M-YTaO4 in C2/c, small hole polaron | r2SCAN meta-GGA | energy gain of the trapped state over the delocalized state: 0.46 eV | energy level above the valence band maximum: 1.55 eV | structural distortion energy ΔE_dist: 1.09 eV | hopping activation energy E_a: 0.20 eV
TbHo3S6 in P2_1/m, electron self-trapping | r2SCAN meta-GGA (remark: no self-trapped carrier was found) | energy gain of the trapped state over the delocalized state: 0.00 eV
H-LaBO3 in P21/m, self-trapped hole | r2SCAN meta-GGA | energy gain of the trapped state over the delocalized state: 0.56 eV | energy level above the valence band maximum: 1.82 eV | structural distortion energy ΔE_dist: 1.26 eV
zincospiroffite (Zn2Te3O8), small hole polaron | r2SCAN meta-GGA | energy gain of the trapped state over the delocalized state: 0.67 eV | energy level above the valence band maximum: 1.82 eV | structural distortion energy ΔE_dist: 1.15 eV | hopping activation energy E_a: 0.67 eV
brownmillerite Sr2In2O5 in Ima2, electron self-trapping | r2SCAN meta-GGA (remark: no self-trapped carrier was found) | energy gain of the trapped state over the delocalized state: 0.00 eV